* SrAg<sub>2</sub>GeO<sub>4</sub> [No. 23]: mBEEF cell volume (Z = 2) 243.5 Å³, volume per atom 15.22 Å³